First-principles data

Au2BiSn (space group P-6m2) | r²SCAN | E_form: -0.06 eV atom⁻¹
GeSbTe (space group P3m1) | r²SCAN+D4 | E_form: -0.02 eV atom⁻¹
Cs2LiAs (space group Cmcm) | r²SCAN | E_form: -0.57 eV atom⁻¹
Ti5C3N2 (space group R-3m) | r²SCAN | E_form: -1.40 eV atom⁻¹
Cs2CaSiO4 (space group Cmc2_1) | r²SCAN | E_form: -2.65 eV atom⁻¹
Li3CrH2O2 (space group I4/mmm) | PBE0 | E_form: -1.41 eV atom⁻¹
Bi2Te3-type In2Te3 (space group R-3m) | r²SCAN+rVV10 | E_form: -0.37 eV atom⁻¹; vs observed: In2Te3 (β, F-43m): formation enthalpy = -199 kJ/mol
MnV2S4 (space group Fdd2) | r²SCAN+rVV10 | E_form: -1.16 eV atom⁻¹